Calculated properties

compound; space group; case; theory; result; experiment
PbZrO3; R-3c; +3% shear strain between [1-100] and [0001]; r2SCAN meta-GGA; "onset of strong absorption (10 per μm) 3.863 eV; reflectance at 589 nm 19.26 %; refractive index at 589 nm 2.564; extinction coefficient at 589 nm 0.000; refractive index at 193 nm 2.557; extinction coefficient at 193 nm 1.851"; unstrained PbZrO3 (Pbam): refractive index 2.18 (at 589 nm, middle principal value)
Li8WSe3O16; P2; -; r2SCAN meta-GGA; "onset of strong absorption (10 per μm) 3.563 eV; reflectance at 589 nm 11.66 %; refractive index at 589 nm 2.037; extinction coefficient at 589 nm 0.000; refractive index at 193 nm 1.717; extinction coefficient at 193 nm 0.406"; -
KBaP; F-43m; -; HSE06 hybrid DFT; "onset of strong absorption (10 per μm) 2.673 eV; reflectance at 589 nm 21.48 %; refractive index at 589 nm 2.727; extinction coefficient at 589 nm 0.041; extinction coefficient at 193 nm 1.305"; -
Ga2Al2NAs3; P-4m2; (001) in-plane biaxial strain of +2.25%, no out-of-plane cell relaxation; GAM; "onset of strong absorption (10 per μm) 1.536 eV; reflectance at 589 nm 30.61 %; refractive index at 589 nm 3.281; extinction coefficient at 589 nm 0.765; refractive index at 193 nm 1.338; extinction coefficient at 193 nm 2.526"; -
As4GeS8; F-43m; -; PBE0; "onset of strong absorption (10 per μm) 2.933 eV; reflectance at 589 nm 29.75 %; refractive index at 589 nm 3.399; extinction coefficient at 589 nm 0.000; refractive index at 193 nm 1.907; extinction coefficient at 193 nm 2.081"; -
BaAgPO4; I-4; -; OFR2; "onset of strong absorption (10 per μm) 5.460 eV; reflectance at 589 nm 7.983 %; refractive index at 589 nm 1.788; extinction coefficient at 589 nm 0.000; refractive index at 193 nm 2.081; extinction coefficient at 193 nm 0.707"; -
Al2B6N5P3; P3m1; uniaxial [1-100] strain of +1%; TM; "onset of strong absorption (10 per μm) 3.384 eV; reflectance at 589 nm 23.25 %; refractive index at 589 nm 2.862; extinction coefficient at 589 nm 0.031; refractive index at 193 nm 3.061; extinction coefficient at 193 nm 1.552"; -
Cd3SnSi2O8; C2/m; on the lattice of Mg3SnSi2O8; DFT (PBEsol); "onset of strong absorption (10 per μm) 2.028 eV; reflectance at 589 nm 26.00 %; refractive index at 589 nm 2.858; extinction coefficient at 589 nm 0.750; refractive index at 193 nm 2.183; extinction coefficient at 193 nm 0.709"; -
titanite-type CaGe2O5; C2/c; 4 GPa; HSE06 hybrid DFT; "onset of strong absorption (10 per μm) 6.180 eV; reflectance at 589 nm 8.434 %; refractive index at 589 nm 1.819; extinction coefficient at 589 nm 0.000; refractive index at 193 nm 2.124; extinction coefficient at 193 nm 0.182"; -